Simulation summary

Within DFT-r2SCAN, Ti6VRh5 in Cmmm, No. 65 is found to have a mean atomic volume of 14.6 Å³ per atom. Within r²SCAN+U, La7Mo7O30 in R3, No. 146 is found to have a calculated electronic band gap of 1.23 eV. The (11-26) surface of LiTaF6 in R-3 (ending in half a plane of F over F, half a plane of F and LiTa, from the bulk band edges) was studied in DFT-HSE06, where its surface ionization potential (IP) equals 12.13 eV. BN in Fmm2, No. 42 was studied in r²SCAN+rVV10, where its ρ equals 2.31 g/cc, its decomposition energy (negative if stable) equals -1227 meV atom⁻¹ and its cohesive energy equals 6.96 eV per atom. As measured, BN (cubic, F-43m) has a density of 3.49 g/cm³ (polycrystal, compact pressed at 2440 C, no residual graphitic BN, water immersion). As measured, BN (phase not stated) has a cohesive energy of 1286.9 kJ/mol (atomization enthalpy at 298 K).